Computed values

r2SCAN meta-GGA run on NiP2PdSr2 (P-6m2) finished: resistivity times mean free path along worst axis = 434 ×10⁻¹⁶ Ω m², spin polarisation of current = -3 %
r2SCAN meta-GGA run on Co3Te4 (C2/m) finished: resistivity times mean free path along worst axis = 78.7 ×10⁻¹⁶ Ω m²
r2SCAN meta-GGA run on Pt9VZn2 (P4/mmm) finished: resistivity times mean free path along worst axis = 18.1 ×10⁻¹⁶ Ω m²
r2SCAN meta-GGA run on GaNi2Rh (I-4m2) finished: resistivity times mean free path along worst axis = 13.5 ×10⁻¹⁶ Ω m², spin polarisation of current = 76 %
r2SCAN meta-GGA run on Ti2WZn (P4/mmm) finished: resistivity times mean free path along worst axis = 14.7 ×10⁻¹⁶ Ω m²
r2SCAN meta-GGA run on CrGe2 (Pnma) finished: resistivity times mean free path along worst axis = 78.1 ×10⁻¹⁶ Ω m²
r2SCAN meta-GGA run on La3CoC4 (C2/m) finished: resistivity times mean free path along worst axis = 83.8 ×10⁻¹⁶ Ω m²
r2SCAN meta-GGA run on In3PtY4 (P4/mmm) finished: resistivity times mean free path along worst axis = 25.5 ×10⁻¹⁶ Ω m²